DFT results

compound	space group	system	theory	remark	defect formation energy [eV]
V2O5	Pnma, orthorhombic	neutral vacant oxygen site (Va_O), 4c position, (x, y, z) = (0.29, 0.25, 0.88), oxygen-rich environment	r2SCAN+rVV10	-	2.08
ordered Ga1.75Al0.25O3	P-1, triclinic	neutral vacant gallium site (VGa), Wyckoff 2i, x = 0.41, y = 0.41, z = 0.8, gallium-rich growth	r2SCAN	-	9.51
K3BiAs6Se12	P-3	neutral As vacancy, As-rich	r2SCAN+rVV10	-	1.53
Na3BiO4	P2/c, monoclinic	neutral vacant oxygen site (VO), oxygen chemical potential at its upper limit	r2SCAN+rVV10	-	2.21
Pd4AuIn3	P4/mmm, tetragonal	neutral gold on the indium site (AuIn) (site 2 of 3), 32-atom supercell, elemental reference states	optB88-vdW	doubtful: it includes the strain energy of another functional's geometry	0.46
FeRh2Al3	P4/mmm, tetragonal	neutral iron on the rhodium site (FeRh), 24-atom supercell, elemental reference states	PET-OMat-S (machine-learned potential)	-	1.67
Pd3Ni3GeSi5	P4mm, tetragonal	neutral vacant germanium site (VGe), 48-atom supercell, elemental reference states	optPBE-vdW	doubtful: it includes the strain energy of another functional's geometry	0.26
Zr5C4N	C2/m, monoclinic	neutral vacant carbon site (VC) (site 2 of 2), 30-atom supercell, elemental reference states	r2SCAN	-	1.41
Au2Cu4Sn5Bi	P3m1, trigonal	neutral vacant gold site (VAu) (site 1 of 2), 36-atom supercell, elemental reference states	PBEsol	-	1.03
chalcopyrite AgAlS2	-	neutral vacant sulfur site (VS), sulfur chemical potential at its upper limit	r2SCAN+rVV10	-	3.08
Zn2Si2As3P	C2, monoclinic	neutral vacant zinc site (VZn), zinc chemical potential at its upper limit	r2SCAN	-	2.76
Hf3NbC2Si2	P3m1, trigonal	neutral hafnium on the niobium site (HfNb), 32-atom supercell, elemental reference states	PBEsol	-	-0.44